Task: estimate the DFT (r2SCAN) result for the (001) surface of Ag4Bi2O5 (space group Pnna) (ending in Bi2O2 over Ag (out of AgO), O (out of AgO) and 2 O).
Answer: mean in-plane tensile surface stress 0.3 N/m

Q: What does r2SCAN+U give for a (01-12)-oriented BaMnC2O6 surface (space group R-3) (top layer O, then C, O, O and BaMn)?
A: The mean in-plane tensile surface stress is 0.6 N/m.

Task: estimate the DFT (r2SCAN) result for a (0 0 1)-oriented IrSnS surface (space group P21/c) (top layer S, then Sn).
Answer: mean in-plane tensile surface stress -0.9 N/m

Q: What does DFT (r2SCAN) give for a (1 1 0)-oriented gamma-Li3PS4 surface (top layer Li, then S, Li and S)?
A: The mean in-plane tensile surface stress is 0.1 N/m.

Q: What does DFT (r2SCAN) give for a (10-10)-oriented α-MnAs surface (space group P63/mmc) (top layer As, then 2 Mn)?
A: The mean in-plane tensile surface stress is 0.7 N/m.

Q: What does DFT (r2SCAN) give for a (0001)-oriented Mn2Er surface (space group P63/mmc) (top layer half a layer of Mn, then Er)?
A: The mean in-plane tensile surface stress is 1.3 N/m.

Q: What does r2SCAN+rVV10 give for a (1 0 0)-oriented AgGeSeS2 surface (space group C2/m) (top layer S, then S and Ag)?
A: The mean in-plane tensile surface stress is 0.1 N/m.

Q: What does DFT (r2SCAN) give for a (1 0 0)-oriented Pt2LaSr surface (space group Amm2) (top layer half a layer of SrPt, then LaPt)?
A: The mean in-plane tensile surface stress is 0.9 N/m.

Task: estimate the DFT (r2SCAN) result for a (1 1 1)-oriented L12-ordered Au3Cu surface (top layer Au3Cu, then Au3Cu).
Answer: mean in-plane tensile surface stress 2.9 N/m